{"formula": "LiLaO2", "sg": "P4/mmm", "xc": "r2SCAN+U", "quadrupole coupling of ⁷Li [MHz]": 0.587}